r2SCAN+rVV10 run on C13H5F5O2 [P21] finished: distance to the convex hull = 378 meV/atom, cohesive energy Ec = 5.34 eV per atom, mass density = 1.83 g/cc
DFT (r2SCAN) run on SiO2 [C2/m] finished: distance to the convex hull = 15 meV/atom, cohesive energy Ec = 6.46 eV per atom, mass density = 2.02 g/cc [observed: SiO2 (amorphous, fused quartz glass): density 2.2 g/cm³ (293 K); SiO2 (cristobalite): cohesive energy 6.3739 eV per atom]
r2SCAN+U+rVV10 run on Rb4CoBr6 [Cc] finished: distance to the convex hull = 54 meV/atom, mass density = 3.60 g/cc
r2SCAN+rVV10 run on Hg2In2ThI6 [C2/m] finished: distance to the convex hull = 98 meV/atom, cohesive energy Ec = 2.71 eV per atom, mass density = 5.68 g/cc, energy of formation including the spin-orbit interaction = -0.701 eV per atom